DFT results

Within DFT-r2SCAN, tetragonal In$_{2}$Hg$_{2}$Sr [#139] is found to have a volume of the conventional unit cell of 273.1 Å³ and a number of formula units Z of 2. Within DFT-HSE06, monoclinic Y$_{3}$Gd$_{2}$SrKO$_{5}$Cl$_{6}$ [#8] is found to have a volume of the conventional unit cell (36 atoms) of 860.8 Å³. trigonal GaSi$_{2}$O$_{8}$As [#145] was studied in r2SCAN+rVV10, where its volume of the conventional unit cell equals 460.1 Å³ and its number of atoms in the cell equals 36. monoclinic Ca$_{4}$SeSF$_{4}$ [#12] was studied in DFT-r2SCAN, where its volume of the conventional unit cell equals 357.0 Å³ and its number of atoms in the cell equals 20. tetragonal BiTl$_{2}$Te [#140] was studied in DFT-r2SCAN, where its volume of the conventional unit cell equals 1048 Å³ and its number of formula units Z equals 8. AuCu3-type ScIn3 [Pm-3m] was studied in DFT (LDA), where its volume of the conventional unit cell (4 atoms) equals 85.16 Å³. cubic zinc(II) selenide (ZnSe) [#225] was studied in DFT-PBEsol, where its volume of the conventional unit cell (Z = 4) equals 146.1 Å³ and its volume per atom equals 18.26 Å³. Within LAK, tetragonal Pb$_{7}$Si [#115] is found to have a volume of the conventional unit cell of 339.4 Å³ and a number of formula units Z of 1. orthorhombic BiAgS [#62] was studied in r2SCAN+rVV10, where its volume of the conventional unit cell (12 atoms) equals 331.7 Å³. triclinic Al$_{2}$H$_{3}$F$_{3}$ [#1] was studied in DFT-r2SCAN, where its volume of the conventional unit cell (Z = 1) equals 78.88 Å³ and its volume per atom equals 9.860 Å³. Within PET-OMat-S (machine-learned potential), monoclinic HfMgK$_{2}$O$_{4}$ [#12] is found to have a volume of the conventional unit cell (16 atoms) of 222.8 Å³. tetragonal AlGaIrCo [#99] was studied in DFT-r2SCAN, where its volume of the conventional unit cell (Z = 1) equals 50.36 Å³.